When a substitutional vanadium impurity at the cadmium site in ordered Hg0.5Cd0.5Te0.5Se0.5 (space group R3m) is calculated with r2SCAN+rVV10 with HSE06 band edges (remark: further charges may be stable), the unpaired electron count at charge +1 is 2 and the unpaired electron count at charge 0 is 3. When a substitutional chlorine impurity at the oxygen site in calcite-type BO3Sc is calculated with r2SCAN with HSE06 band edges (remark: further charges may be stable), the free-to-bound emission linewidth at 300 K (hole capture in charge state 0) is 0.69 eV. We ran HSE06+SOC on Bi3InSe8Sn2 (space group C2/m) and found that its thermoelectric power of the undoped crystal at 300 K with density-of-states scattering is -205 μV/K, its thermoelectric power of the undoped crystal at 600 K with density-of-states scattering is -145 μV/K and its thermoelectric power of the undoped crystal at 900 K with density-of-states scattering is -114 μV/K. When La5Fe3Al2 (space group I213) is calculated with DFT (r2SCAN), the volume is 25 Å3/atom. We ran SevenNet-l3i5 (machine-learned potential) on CaGaAsO (space group P63mc) and found that its lowest zone-center optical phonon frequency (negative if imaginary) is 48.81 cm^-1. We ran DFT (r2SCAN) on SrTiPt2Al (space group I-4m2) and found that its Sr 4d contribution to N(E_F) in states per eV per Sr atom is 0.79, its Ti 3d contribution to N(E_F) in states per eV per Ti atom is 2.08, its Pt 5d contribution to N(E_F) in states per eV per Pt atom is 0.32 and its Al 3p contribution to N(E_F) in states per eV per Al atom is 0.86. When YBC (space group C2/m) is calculated with DFT (r2SCAN), the unscreened Drude plasma frequency ħω_p is 4.05 eV, the minimum unscreened ħω_p over polarizations is 3.33 eV, the position of the lowest plasmon resonance is 13.59 eV, the plasmonic quality factor −ε_1/ε_2 at 633 nm is 0.07, the solar-weighted absorptance of an optically thick sample is 57 % and the visible light transmission (VLT) through a 10 nm film is 53 %. We ran r2SCAN+rVV10 on AlClGa2HP3 (space group C2/m) and found that its K_0 is 37 GPa. When HfMoS4 (space group R3m) is calculated with rVV10, the lowest zone-center optical phonon frequency (negative if imaginary) is 25.12 cm^-1. When ordered Ga0.75Al0.25As0.25Sb0.75 (space group Pmm2) (+1.2% biaxial strain in the (100) plane) is calculated with DFT (r2SCAN), the calculated VBM–CBM gap is 0.3 eV. When BiNa2Te4Y (space group P2/m) (-2% biaxial strain in the (100) plane) is calculated with DFT (r2SCAN), the static dielectric constant is 23. When Ca2O4Pt (space group Pbca) is calculated with DFT (r2SCAN), the effective mass of holes in the b direction is 2.1 mₑ, the hole effective mass along the c axis is 2.2 mₑ and the hole effective mass along [100] is 2.5 mₑ.